Calculated properties

At the PBEsol+DMFT level, Sc2FeGaC (P4/mmm) shows a coefficient of the T-linear term in the electronic heat capacity of 10.785 mJ/(mol K²).